{"compound": "MnFeGaGe2", "space_group": "P3m1, no. 156", "method": "r²SCAN", "volume of the conventional unit cell [Å³]": 76.70, "number of formula units Z": 1}
{"compound": "GdSnO", "space_group": "P4/nmm, no. 129", "method": "PBEsol", "volume of the unit cell (Z = 2) [Å³]": 121.5, "volume per atom [Å³]": 20.25}
{"compound": "CdHgZn2Te4", "space_group": "P-42m, no. 111", "method": "SOGGA", "conventional cell volume [Å³]": 245.0, "number of formula units Z": 1, "volume per atom [Å³]": 30.63}
{"compound": "rhombohedral Sb", "space_group": "R-3m", "method": "PET-OMAD-S (machine-learned potential)", "unit cell volume (hexagonal axes) [Å³]": 178.6, "number of atoms in the cell": 6}
{"compound": "Nb3Mn5Co3Ga", "space_group": "P3m1", "method": "HSEsol", "volume of the unit cell (12 atoms) [Å³]": 143.1, "volume per atom [Å³]": 11.92}
{"compound": "C11H13N3O8", "space_group": "P-1, no. 2", "method": "r2SCAN+rVV10", "unit cell volume [Å³]": 626.5, "number of formula units Z": 2}
{"compound": "ZrCuIn", "space_group": "F-43m, no. 216", "method": "r²SCAN", "volume of the unit cell (12 atoms) [Å³]": 238.4}
{"compound": "Be4Se3S", "space_group": "Amm2, no. 38", "method": "PBEsol", "unit-cell volume (16 atoms) [Å³]": 271.0}
{"compound": "CoPt3Cu4", "space_group": "C2, no. 5", "method": "r²SCAN", "unit cell volume [Å³]": 209.3, "number of formula units Z": 2, "volume per atom [Å³]": 13.08}
{"compound": "CsV3TeSe2", "space_group": "P21/m, no. 11", "method": "r2SCAN+D4", "volume of the unit cell [Å³]": 372.7, "number of atoms in the cell": 14}
{"compound": "HgZnSe2", "space_group": "P3m1, no. 156", "method": "PET-OMAD-S (machine-learned potential)", "volume of the conventional unit cell (4 atoms) [Å³]": 101.7, "volume per atom [Å³]": 25.44}
{"compound": "MnN", "space_group": "Fm-3m, no. 225", "method": "SevenNet-0 (machine-learned potential)", "remark": "not the ground state", "unit cell volume [Å³]": 70.13, "number of atoms in the cell": 8}
{"compound": "TiSn4C5", "space_group": "P3m1, no. 156", "method": "r²SCAN", "volume of the conventional unit cell [Å³]": 154.8, "number of formula units Z": 1}
{"compound": "TiNb2Al9", "space_group": "Fmmm, no. 69", "method": "PET-MAD-S 1.6 (machine-learned potential)", "conventional cell volume [Å³]": 753.5, "number of formula units Z": 4}
{"compound": "CaPd3B", "space_group": "P4mm, no. 99", "method": "HSE12s", "volume of the conventional unit cell (Z = 1) [Å³]": 77.98}
{"compound": "ThSi2N4", "space_group": "I-4, no. 82", "method": "r²SCAN", "conventional cell volume (14 atoms) [Å³]": 183.7}